Calculated properties

HSE06+SOC gives mobile holes (h⁺) in anti-K2NiF4-type K4OBr2 a thermopower at 900 K for a doping level of 1e+18 cm⁻³ of 801 μV K⁻¹, a thermopower at 900 K for a doping level of 1e+19 cm⁻³ of 602 μV K⁻¹, a thermopower at 900 K for a doping level of 1e+20 cm⁻³ of 404 μV K⁻¹ and a thermopower at 900 K for a doping level of 1e+21 cm⁻³ of 203 μV K⁻¹.